{"compound": "monoclinic C3Cr2Nb2", "space_group": "#12", "method": "r2SCAN", "mean atoms-in-molecules (AIM) charge on Nb [e]": 1.58, "mean atoms-in-molecules (AIM) charge on Cr [e]": 1.02, "mean atoms-in-molecules (AIM) charge on C [e]": -1.73}
{"compound": "La2Rh4In3", "space_group": "Cmce", "method": "r2SCAN", "mean atoms-in-molecules (AIM) charge on La [e]": 1.41, "mean atoms-in-molecules (AIM) charge on Rh [e]": -0.90, "mean atoms-in-molecules (AIM) charge on In [e]": 0.26}
{"compound": "Ra3Fe2AmO9", "space_group": "P-3m1", "method": "r²SCAN+U", "mean atoms-in-molecules (AIM) charge on Ra [e]": 1.62, "mean atoms-in-molecules (AIM) charge on Fe [e]": 1.88, "mean atoms-in-molecules (AIM) charge on Am [e]": 2.41, "mean atoms-in-molecules (AIM) charge on O [e]": -1.23}
{"compound": "trigonal ordered Ba0.5Ca0.5MgIn", "space_group": "#164", "method": "r2SCAN", "mean atoms-in-molecules (AIM) charge on Ba [e]": 1.22, "mean atoms-in-molecules (AIM) charge on Ca [e]": 1.29, "mean atoms-in-molecules (AIM) charge on Mg [e]": 1.13, "mean atoms-in-molecules (AIM) charge on In [e]": -2.38}
{"compound": "BaRh2Ge4S6", "space_group": "Pbca", "method": "r2SCAN", "mean atoms-in-molecules (AIM) charge on Ba [e]": 1.51, "mean atoms-in-molecules (AIM) charge on Rh [e]": -0.06, "mean atoms-in-molecules (AIM) charge on Ge [e]": 0.92, "mean atoms-in-molecules (AIM) charge on S [e]": -0.85}
{"compound": "triclinic C8H19N3O2SSn2", "space_group": "#2", "method": "r²SCAN+rVV10", "mean atoms-in-molecules (AIM) charge on N [e]": -1.00, "mean atoms-in-molecules (AIM) charge on H [e]": 0.04, "mean atoms-in-molecules (AIM) charge on Sn [e]": 2.06, "mean atoms-in-molecules (AIM) charge on C [e]": 0.10, "mean atoms-in-molecules (AIM) charge on O [e]": -1.30, "mean atoms-in-molecules (AIM) charge on S [e]": -0.12}
{"compound": "tetragonal Cu2La2Mg", "space_group": "#127", "method": "r2SCAN", "mean atoms-in-molecules (AIM) charge on La [e]": 1.18, "mean atoms-in-molecules (AIM) charge on Mg [e]": 0.56, "mean atoms-in-molecules (AIM) charge on Cu [e]": -1.46}
{"compound": "tetragonal CoMoNb2", "space_group": "#123", "method": "r2SCAN", "mean atoms-in-molecules (AIM) charge on Nb [e]": 0.72, "mean atoms-in-molecules (AIM) charge on Mo [e]": -0.64, "mean atoms-in-molecules (AIM) charge on Co [e]": -0.80}
{"compound": "rhombohedral BaInNi2", "space_group": "#166", "method": "r2SCAN", "mean atoms-in-molecules (AIM) charge on Ba [e]": 1.17, "mean atoms-in-molecules (AIM) charge on Ni [e]": -0.53, "mean atoms-in-molecules (AIM) charge on In [e]": -0.11}
{"compound": "Ba8Bi5S", "space_group": "I-4", "method": "r²SCAN+rVV10", "mean atoms-in-molecules (AIM) charge on Ba [e]": 1.25, "mean atoms-in-molecules (AIM) charge on Bi [e]": -1.70, "mean atoms-in-molecules (AIM) charge on S [e]": -1.51}
{"compound": "BaScBS4", "space_group": "P21/m", "method": "r2SCAN", "mean atoms-in-molecules (AIM) charge on Ba [e]": 1.52, "mean atoms-in-molecules (AIM) charge on Sc [e]": 1.89, "mean atoms-in-molecules (AIM) charge on B [e]": 1.62, "mean atoms-in-molecules (AIM) charge on S [e]": -1.26}
{"compound": "monoclinic C8H6Cl3NO", "space_group": "#7", "method": "r²SCAN+rVV10", "mean atoms-in-molecules (AIM) charge on C [e]": 0.29, "mean atoms-in-molecules (AIM) charge on H [e]": 0.15, "mean atoms-in-molecules (AIM) charge on O [e]": -1.25, "mean atoms-in-molecules (AIM) charge on N [e]": -1.34, "mean atoms-in-molecules (AIM) charge on Cl [e]": -0.22}
{"compound": "monoclinic MnO6Se2Sr", "space_group": "#14", "method": "r²SCAN+U", "mean atoms-in-molecules (AIM) charge on Sr [e]": 1.69, "mean atoms-in-molecules (AIM) charge on Mn [e]": 1.56, "mean atoms-in-molecules (AIM) charge on Se [e]": 2.04, "mean atoms-in-molecules (AIM) charge on O [e]": -1.22}
{"compound": "tetragonal MgSi3Sr2Zn4", "space_group": "#115", "method": "r2SCAN", "mean atoms-in-molecules (AIM) charge on Sr [e]": 1.35, "mean atoms-in-molecules (AIM) charge on Mg [e]": 1.45, "mean atoms-in-molecules (AIM) charge on Zn [e]": -0.33, "mean atoms-in-molecules (AIM) charge on Si [e]": -0.94}
{"compound": "tetragonal Cu4Mg3", "space_group": "#139", "method": "r2SCAN", "mean atoms-in-molecules (AIM) charge on Mg [e]": 1.31, "mean atoms-in-molecules (AIM) charge on Cu [e]": -0.98}
{"compound": "tetragonal Pd2YZr", "space_group": "#123", "method": "r2SCAN", "mean atoms-in-molecules (AIM) charge on Y [e]": 1.61, "mean atoms-in-molecules (AIM) charge on Zr [e]": 1.64, "mean atoms-in-molecules (AIM) charge on Pd [e]": -1.63}